DFT results

crystal, space group, system, functional, remark, result
a-Sb20Te20Se60, -, -, r2SCAN+rVV10, a learned potential made the glass, density ρ 5.22 g/cc
orthorhombic Y3Ni6N, Immm, -, r²SCAN, -, density ρ 6.96 g/cc; energy above the convex hull of competing phases 240 meV/atom; atomization energy per atom 4.94 eV/atom; DOS at E_F 0.68 per eV per atom
YZn2AlGa, P4/nmm, 1 + 1 superlattice, r²SCAN, -, density ρ 5.838 g/cc; average nearest-neighbor distance ⟨d_NN⟩ 2.594 angstrom; a 4.082 angstrom; cell length c 10.80 angstrom; avg. distance from Ga to its 4 NNs 2.488 angstrom; avg. distance from Al to its 4 NNs 2.551 angstrom
monoclinic Ag2HgO2, C2/m, -, r2SCAN+rVV10, -, density ρ 8.72 g/cc; atomization energy per atom 2.76 eV/atom
Ti2Nb2Si3, R-3m, -, r²SCAN, -, density ρ 5.099 g/cc; average nearest-neighbor distance ⟨d_NN⟩ 2.551 angstrom; a 4.015 angstrom; cell length c 25.60 angstrom; Si-site bond length averaged over the 6 nearest neighbours 2.579 angstrom
amorphous Sn53Zn30In17 oxide, -, -, r2SCAN+rVV10, a learned potential made the glass, density ρ 6.45 g/cc
rhombohedral Fe3AlC, R-3m, -, r²SCAN, -, density ρ 6.18 g/cc; energy above the convex hull of competing phases 118 meV/atom; atomization energy per atom 5.07 eV/atom; DOS at E_F 0.64 per eV per atom
La3GaO, Pm-3m, -, r2SCAN+rVV10, -, density ρ 6.73 g/cc; energy above the convex hull of competing phases 1 meV/atom; atomization energy per atom 5.27 eV/atom; DOS at E_F 0.54 per eV per atom